r²SCAN+rVV10 predicts that AmFrSe₃Zn (Cmcm, #63) has a Fermi-level DOS projected onto Zn 3d orbitals (per eV per Zn atom) of 0.007, a Fermi-level DOS projected onto Am 6d orbitals (per eV per Am atom) of 0.050, a Fermi-level DOS projected onto Am 5f orbitals (per eV per Am atom) of 1.57 and a Fermi-level DOS projected onto Se 4p orbitals (per eV per Se atom) of 0.21.
r²SCAN with HSE06 band edges predicts that CaLu in contact with HfO₂ (remark: a learned potential made the glass; doubtful) has a barrier height Φ_Bp of 4.659 eV.
r²SCAN+rVV10 gives CsHoS₄Si (P2₁2₁2₁, #19) an average Cs Bader charge of 0.84 e, an average Ho Bader charge of 2.00 e, an average Si Bader charge of 2.71 e and an average S Bader charge of -1.39 e.
LDA (VWN) gives ILuO (P4/nmm, #129) a theoretical smallest direct gap of 3.269 eV.